Simulation summary

Calculations on Li₂CaOsO₆ (P2₁/c, no. 14) with r²SCAN shifted to the HSE06 gap yield a n (λ = 589 nm, E at 61° to a) of 3.12, a refractive index n along [010] at λ = 589 nm of 3.27 and a refractive index n for 589 nm light polarised at 27° to the c axis of 3.43. With r²SCAN shifted to the HSE06 gap, we obtain for barium chlorapatite (Ba₅(PO₄)₃Cl) an ordinary refractive index at 589 nm of 1.72 and an index of refraction along c at a wavelength of 589 nm of 1.73. Measurements on it find a refractive index of 1.701 (at 589 nm, in the basal plane) and a refractive index of 1.694 (alforsite, at 589 nm, along c, natural mineral, about 20% of Ba replaced by Ca and Sr). Calculations on La₂CoCrO₆ (P2₁/c, no. 14) with r²SCAN+U shifted to the HSE06 gap yield an index of refraction at 589 nm for light polarized perpendicular to the ab-plane of 2.37, a refractive index n along [010] at λ = 589 nm of 2.37 and an index of refraction along a at a wavelength of 589 nm of 2.40. Calculations on Rb₂RuF₈ (C2/m, no. 12) with r²SCAN shifted to the HSE06 gap yield a refractive index n along [010] at λ = 589 nm of 1.49. Calculations on C₁₀H₈Br₄CdN₂ (P2₁/c, no. 14) with r²SCAN+rVV10 shifted to the HSE06 gap yield a n (λ = 589 nm, E at 26° to a) of 1.69, a refractive index n along [010] at λ = 589 nm of 1.96 and a refractive index n for 589 nm light polarised at 26° to the c axis of 2.03. With r²SCAN+rVV10 shifted to the HSE06 gap, we obtain for Cs4Dy3HoSe8 (R-3m) an ordinary refractive index at 589 nm of 2.47 and an index of refraction along c at a wavelength of 589 nm of 2.37. With r²SCAN+rVV10 shifted to the HSE06 gap, we obtain for Na₂ErYTe₄ (P2/m, no. 10) an index of refraction at 589 nm for light polarized perpendicular to the ab-plane of 2.72, a refractive index n along [010] at λ = 589 nm of 3.02 and an index of refraction along a at a wavelength of 589 nm of 3.02. Calculations on Ra₄CeMn₃O₁₂ (R3̄m, no. 166) with r²SCAN+U shifted to the HSE06 gap yield an ordinary refractive index at 589 nm of 2.26 and an index of refraction along c at a wavelength of 589 nm of 2.37. Calculations on RbTlAl₂Cl₈ (R3̄, no. 148) with r²SCAN+rVV10 shifted to the HSE06 gap yield an ordinary refractive index at 589 nm of 1.72 and an index of refraction along c at a wavelength of 589 nm of 1.71. Calculations on RbH₃ (R3m, no. 160) with r²SCAN shifted to the HSE06 gap yield an ordinary refractive index at 589 nm of 1.55 and an index of refraction along c at a wavelength of 589 nm of 1.69. With r²SCAN shifted to the HSE06 gap, we obtain for CaScGaS₄ (Imma, no. 74) an index of refraction along a at a wavelength of 589 nm of 2.56, a refractive index n along [010] at λ = 589 nm of 2.59 and an index of refraction along c at a wavelength of 589 nm of 2.62. Calculations on CeNdH₂Br₄ (P6̄m2, no. 187) with r²SCAN+rVV10 shifted to the HSE06 gap yield an ordinary refractive index at 589 nm of 1.94 and an index of refraction along c at a wavelength of 589 nm of 1.87. Calculations on MgV₆O₅F₁₉ (P1, no. 1) with r²SCAN+U+rVV10 shifted to the HSE06 gap yield a refractive index at 589 nm for light polarized nearly perpendicular to the ab plane of 1.80, a n (λ = 589 nm, E at 13° to a) of 1.92 and a 589 nm refractive index along an indicatrix axis inclined at 13° to b of 2.01. Calculations on BaAu₂GeTe₂S₂ (C2, no. 5) with r²SCAN+rVV10 shifted to the HSE06 gap yield a refractive index n along [010] at λ = 589 nm of 3.14, a refractive index n for 589 nm light polarised at 62° to the c axis of 3.29 and a n (λ = 589 nm, E at 24° to a) of 3.56. With r²SCAN+rVV10 shifted to the HSE06 gap, we obtain for C₁₂H₁₈O₅ (P1̄, no. 2) a refractive index n for 589 nm light polarised at 45° to the c axis of 1.57, a refractive index n for 589 nm light polarised at 46° to the c axis of 1.66 and a n (λ = 589 nm, E at 7° to a) of 1.73. With r²SCAN shifted to the HSE06 gap, we obtain for PbHfGe₂O₇ (C2, no. 5) a refractive index n for 589 nm light polarised at 9° to the c axis of 1.95, a refractive index n along [010] at λ = 589 nm of 2.00 and a RI at 589 nm (almost normal to the bc plane) of 2.02.